Computed values

When V₃WO₄(PO₄)₄ (No. 3) is calculated with r2SCAN+U+rVV10, the total magnetic moment per formula unit is 1.00 μB.
We ran r2SCAN+rVV10 on Cs₂WO(O₂)F₄ (No. 36) and found that its net magnetic moment is 0.00 μB per formula unit.